Simulation summary

With PBEsol, we obtain for Pb2SnS2Te [P3m1] a lowest optical phonon at the zone centre (negative if imaginary) of 42.60 cm⁻¹. Calculations on magnesium on the calcium site (Mg_{Ca}) in CaMg₃(CO₃)₄ [R32] (in the growth limit that most favours this defect) with r2SCAN with HSE06 band edges (remark: further charges may be stable) yield a formation energy with Fermi level at valence band top (charge 0) of 0.74 eV. With HSE06, we obtain for a (0001)-oriented Mg₃V₂O₈ surface [R-3m] (4.6 Å thin film) a surface electron affinity of 2.86 eV. With r²SCAN, we obtain for CeZnSbO [P4/nmm] a volume of 21.0 Å³/atom. With r2SCAN+rVV10, we obtain for In2SiSeS2 [P-1] an elastic constant (C44) of 9.7 GPa, an elastic constant (C55) of 12.0 GPa, an elastic constant (C66) of 5.4 GPa, an elastic constant (C14) of -0.8 GPa, an elastic constant (C15) of -8.5 GPa and an elastic constant (C16) of 2.3 GPa. With r²SCAN, we obtain for a nitrogen–fluorine defect pair (N_{O}–F_{O}) in cubic Y₂O₃ (remark: F_O–N_O(+5) may not be converged) a transition level above valence band (+5/+3) of 0.12 eV. Calculations on Sb₂S₃(101) (Pnma) deposited on RbErS₂(10-11) (R-3m) with r2SCAN+rVV10 with HSE06 band edges (remark: 4f levels left out) yield a valence offset (film less substrate) of 0.23 eV and a conduction offset (film less substrate) of -1.15 eV. With HSE06, we obtain for AlN [P4₂/mnm] (at p = 6 GPa) a calculated band gap of 5.41 eV. Experimentally, AlN (wurtzite, P63mc) at ambient pressure has a band gap of 5.9 eV (300 K).